First-principles data

compound & space group & theory & result \\
\hline
Mg2Fe2Se5 & No. 57 & r2SCAN+rVV10 & unit cell volume 1603 Å³; number of formula units Z 8 \\
CsSbSTe & R3m & GAM & unit cell volume (hexagonal axes, Z = 3) 439.5 Å³ \\